Calculated properties

r2SCAN+rVV10 predicts that ordered CsTe₀.₅Se₁.₅(011) surface (space group P2₁/c) has a surface energy of 0.19 J/m2.

optB86b-vdW gives V₃Cr₅ (space group P4/mmm) (remark: doubtful: it includes the strain energy of another functional's geometry) an energy of formation of -0.09 eV/atom.

r²SCAN gives In4AlN2Sb3 (space group R3m) a lowest optical phonon at the zone centre (negative if imaginary) of 23.31 cm⁻¹.

r²SCAN gives Ti₄CO₅ (space group C2) an energy of formation of -2.66 eV/atom.

HSE06 with spin–orbit coupling predicts that conduction electrons in Ba₂Ga₂SiO₇ (space group P2₁) has a Seebeck coefficient at 300 K (doping 1e+18 per cm³) of -379 μV/K, a Seebeck coefficient at 300 K (doping 1e+19 per cm³) of -191 μV/K and a Seebeck coefficient at 300 K (doping 1e+20 per cm³) of -57 μV/K.

r²SCAN predicts that Sr4MgFe2O6S2 (space group P-4m2) (at 600 K) has a median speed (heat carriers along the best direction) of 2.2 km/s and a median lifetime (heat carriers along the best direction) of 2.9 ps.

r2SCAN+rVV10 gives AuTe2Br (space group Cm) a states at Fermi level with spin-orbit coupling of 0.08 per eV per atom.

HSE06 with spin–orbit coupling predicts that holes in Cu3NbSe2S2 (space group Cmm2) has a Seebeck coefficient at 300 K (doping 1e+18 per cm³) of 450 μV/K, a Seebeck coefficient at 300 K (doping 1e+19 per cm³) of 261 μV/K, a Seebeck coefficient at 300 K (doping 1e+20 per cm³) of 139 μV/K and a Seebeck coefficient at 300 K (doping 1e+21 per cm³) of 67 μV/K.